r2SCAN run on Sr2MgAu4Zn3 (P-4m2) finished: color coordinate L* = 89, a* = -2, color parameter b* = 3, chroma C* = 4
DD-r2SCANH run on w-BN (P6_3mc) finished: excess of the smallest direct bandgap over the fundamental bandgap at the DD-r2SCANH level = 3.66 eV
r2SCAN with HSE06 band edges run on CaGeO3 (I4_1/a), O_i center finished: number of unpaired electrons in the +2 charge state = 0.00, number of unpaired electrons in the +1 charge state = 1, number of unpaired electrons in the 0 charge state = 0.00, number of unpaired electrons in the -2 charge state = 0.00
r2SCAN run on CsGeF5 (Imma) finished: E_above_hull = 28 meV atom⁻¹, cohesive energy per atom = 4.14 eV atom⁻¹, ρ = 3.91 g/cm3
HSE06 run on Tl2TeBr (Cmcm) finished: computed energy band gap = 0.0 eV
r2SCAN run on LiSrSb (Pnma), (1 0 2) face (remark: perhaps lowered by a distortion) finished: γ_surf = 0.7 J/m²
r2SCAN+rVV10 run on orthorhombic MoO3(100)/tetragonal BaS3(100) finished: work of separation = 0.346 J/m², d_min (film–substrate) = 2.65 Å, interface dipole Δ = 0.892 eV
r2SCAN run on Ca2Au2GaAl3 (Cm) finished: ε″ (interband, 0.5 eV) = 37, ε″ (interband, 0.75 eV) = 29, ε″ (interband, 1 eV) = 18, ε″ (interband, 1.25 eV) = 18, ε″ (interband, 1.5 eV) = 19, ε″ (interband, 2 eV) = 23
rVV10 run on ordered MoS0.5Te1.5 (P-3m1), -3% biaxial strain in the (0001) plane, other dimensions held finished: minimum optical phonon frequency ω_min at the Γ point (imaginary modes negative) = 16.97 cm^-1
r2SCAN run on Y3Ge2Si2 (C2/m) finished: compression modulus = 86 GPa
r2SCAN run on La3Ir3Ga2 (Cmcm) finished: color coordinate L* = 77, a* = -2, color parameter b* = 1, chroma C* = 2
r2SCAN run on MnSiN2 (Pna2_1), (1 0 0) face, top layer N, then MnSi finished: magnetization integrated within the sphere around each topmost Mn atom = 3.67 μB
r2SCAN run on LaRh (Cmcm), (0 1 0) face, top layer La, then Rh finished: isotropic part of the surface stress tensor (positive for tension) = 2.1 N/m
r2SCAN run on Cs2CeTe3O12 (R-3m) finished: m_h* (ab plane) = 3.8 m_e, m_h* along c = 1.3 m_e
r2SCAN+rVV10 run on amorphous Al69Ti31 oxide (remark: a learned potential made the glass; this method failed its lab check; its conductivities tend to be low) finished: Allen–Feldman κ at 600 K = 1.74 W/m·K
HSE06 run on La3In5S12 (Ia-3d) finished: computed energy band gap = 2.5 eV